| Compound | Symmetry | Method | Drude plasma frequency from r2SCAN, SOC-corrected where applicable [eV] |
|---|---|---|---|
| tetragonal Ta4MoAs4 | I4/m | the bands' velocities (r2SCAN, with PBEsol's spin-orbit correction) | 2.31 |